First-principles data

r2SCAN shifted to the HSE06 gap + spin-orbit coupling run on Br6 K1 Pb1 Sb1 in P-31c finished: refractive index extrapolated to infinite wavelength = 2.12, ε_inf = 4.47, refractive index at 589 nm = 2.26, birefringence in the long-wavelength limit = 0.035, birefringence at 589 nm = 0.048, Abbe no. = 9.7
r2SCAN with HSE06 band edges run on F1 Na1 O4 P1 Y1 in C2/m, Cr(Y) defect (remark: further charges may be stable) finished: E(-2/-3) - E_VBM = 6.85 eV, E_CBM - E(-2/-3) = 0.67 eV
r2SCAN+rVV10 run on film of Pm(0001) on PbSe(100) finished: shortest nearest-neighbor distance across the interface = 2.93 angstrom, interfacial dipole = -0.767 eV
MACE-MPA-0 (machine-learned potential) run on Ta3Nb3W4Mo2 in I4/mmm finished: modulus of rigidity (Hill average) = 84.96 GPa, E_VRH = 231.2 GPa, largest normal-mode wavenumber at the simulation cell's Brillouin-zone center = 231.9 cm-1, E_mix (ref. Ta3W2Mo and Nb3W2Mo, both P4/mmm) = 3.175 meV atom⁻¹, Poisson's ratio from the Hill-averaged bulk and shear moduli = 0.361, longitudinal wave speed cL in a polycrystal = 5.240 km s⁻¹
DFT (r2SCAN) run on Ag1 Au7 in Fm-3m finished: shear modulus of elasticity = 21.4 GPa, Young's modulus = 61.2 GPa, Poisson ratio = 0.43, density ρ = 17.6 g/cc, B = 148 GPa, universal elastic anisotropy (AU) = 1.3
r2SCAN+rVV10 run on KAcSeS in R3m finished: minimum Ac–S interatomic distance = 3.01 angstrom, minimum Ac–Se interatomic distance = 3.12 angstrom, minimum K–S interatomic distance = 3.31 angstrom
BEEF-vdW run on As2 La8 S1 Se1 Te4 in C2/m finished: electronic density of states near the Fermi level (within about 0.4 eV) = 0.631 states/eV per atom
r2SCAN with HSE06's shift run on a-Ag0.07Ge0.09Te0.84 (remark: a learned potential made the glass) finished: refractive index at 1550 nm = 4.996
DFT (r2SCAN) run on kyanite-type Al2GeO5 in P-1 finished: density ρ = 4.43 g/cc, decomposition energy ΔEd (compound minus competing phases) = -12 meV atom⁻¹, E_coh per atom = 5.92 eV per atom
r2SCAN+U run on Br8 K1 Na1 Pu2 in P2/m finished: number of electrons in occupied 3p states per K atom = 6.0, normalized first moment of the occupied K 3p projected density of states about the VBM = -12.22 eV, number of electrons in occupied 6d states per Pu atom = 1.8, number of electrons in occupied 5f states per Pu atom = 5.3, normalized first moment of the occupied Pu 5f projected density of states about the VBM = -0.51 eV, number of electrons in occupied 4p states per Br atom = 5.4
DFT (r2SCAN) run on Ag5 Au1 Zn4 in C2/m finished: optical absorption per unit volume of a small spherical particle in water between 400 and 700 nm = 14 μm²/μm³, optical absorption per unit volume of a small spherical particle in water between 700 and 1350 nm = 2.4 μm²/μm³
r2SCAN+rVV10 run on Mn3 Po2 Te1 in Pmmn finished: magnetization M = 0.00 μ_B/atom
DFT (r2SCAN) run on PuPb2 in I41/amd finished: E_form = -0.38 eV per atom
r2SCAN + spin-orbit coupling run on Hg1 O4 S1 in Pmn21, p-type transport finished: Seebeck coefficient at 600 K and a carrier concentration of 1e+18 cm⁻³ = 776 μV K⁻¹, Seebeck coefficient at 600 K and a carrier concentration of 1e+19 cm⁻³ = 578 μV K⁻¹, Seebeck coefficient at 600 K and a carrier concentration of 1e+20 cm⁻³ = 380 μV K⁻¹, Seebeck coefficient at 600 K and a carrier concentration of 1e+21 cm⁻³ = 185 μV K⁻¹
DFT-PBEsol run on W4Al3B4 in Immm finished: atomic volume = 11.3 Å³/atom
r2SCAN+U run on Ca1 Mn1 O7 P2 in P-1 finished: antiferromagnetic ordering temperature = 6.3 K, T_MFA = 9.4 K, ΘCW = -3.5 K, spin wave (SW) bandwidth WSW = 1.3 meV, max. magnon speed = 0.44 km s⁻¹, lowest spin-wave speed c_min = 0.22 km s⁻¹
DFT (r2SCAN) run on MnGeN2 in Pna21 finished: ⟨μ_spin(Mn)⟩ including induced moments = 4.79 Bohr magnetons
r2SCAN+rVV10 shifted to the HSE06 gap run on C28H34CuN4O6 in P-1 finished: refractive index n at 14° from [010] (λ = 589 nm) = 1.60, refractive index for 589 nm light polarised at an angle of 45° to the a-axis = 1.68, refractive index at 39° from [001] at a wavelength of 589 nm = 1.79
r2SCAN+rVV10 shifted to the HSE06 gap run on Nb1 Pb2 S6 Tl3 in C2/m finished: refractive index for 589 nm light polarised at an angle of 35° to the a-axis = 3.74, refractive index along the b axis at 589 nm = 3.86, refractive index at 17° from [001] at a wavelength of 589 nm = 4.02
MACE-MPA-0 (machine-learned potential) run on Al2 Cd1 O4 in Imma, +4.5% (001) biaxial strain finished: atomic volume = 11.4 Å³/atom
HSE06@PBE run on C5 Pb1 Si4 in Cm finished: calculated minimum vertical band gap = 1.911 eV
r2SCAN + spin-orbit coupling run on Cu1 S2 Y1 in P212121, n-type carriers finished: (PF/τ)_max (300 K, abs(S) ≥ 100 μV/K) = 3.5 ×10¹⁰ W/(m K² s)
DFT (r2SCAN) run on Al1 Hf3 Pd1 Pt2 Zn2 in Amm2 finished: bulk resistivity times mean free path along the axis where the product is largest = 50.1 ×10⁻¹⁶ Ω m²
optB88-vdW run on Sc4HfRu in P4/mmm finished: atomic volume = 21.5 Å³/atom